r²SCAN predicts that the (111) surface of Ca3ZnO4 [P4/mmm] (ending in CaO over ZnO, from the bulk band edges) has a surface electron affinity (EA) of 1.2 eV.

HSE06 gives the (001) surface of silver phosphate (Ag$_{3}$PO$_{4}$) [C2/c] (top layer a half-occupied layer of Ag, then Ag and O, from the bulk band edges) a surface electron affinity (EA) of 4.3 eV.

MGGAC predicts that the (100) surface of Hg$_{4}$MgSeTe$_{4}$ [Imm2] (thickness t = 9.1 Å) has a surface electron affinity (EA) of 4.0 eV.

PBEsol gives the (010) surface of silver gallium telluride (AgGaTe$_{2}$) [P2$_{1}$/c] (thickness t = 8.2 Å) a surface electron affinity (EA) of 4.0 eV.

HSE06 predicts that the (100) surface of CdMg$_{3}$Se$_{4}$ [P$\bar{4}$3m] (top layer a half-occupied layer of Mg, then 2 Se, from the bulk band edges) has a surface electron affinity (EA) of 3.1 eV.

r2SCAN+rVV10 predicts that the (0001) surface of AgCSO3F3 [R-3] (ending in 3 F over C, from the bulk band edges) has a surface electron affinity (EA) of 3.5 eV.

PBEsol gives the (010) surface of Ag$_{2}$RbCl$_{3}$ [Immm] (thickness t = 8.2 Å) a surface electron affinity (EA) of 3.5 eV.

r²SCAN predicts that the (11$\bar{2}$0) surface of phenakite-type lithium molybdate (top layer O, then 2 O, from the bulk band edges) has a surface electron affinity (EA) of 3.8 eV.